* TiIr5Ga4 in P4/mmm, no. 123: r2SCAN meta-GGA average Bader volume per Ti atom 8.3 Å³, average Bader volume per Ir atom 18.5 Å³, average Bader volume per Ga atom 10.1 Å³
* Li2Ga2GeS6 in Fdd2, no. 43: r2SCAN meta-GGA average Bader volume per Li atom 4.5 Å³, average Bader volume per Ga atom 12.0 Å³, average Bader volume per Ge atom 12.7 Å³, average Bader volume per S atom 32.3 Å³